Calculated properties

With r²SCAN, we obtain for NaPbPd (Fmmm) a ρλ product along the least favorable axis of 24.7 ×10⁻¹⁶ Ω m².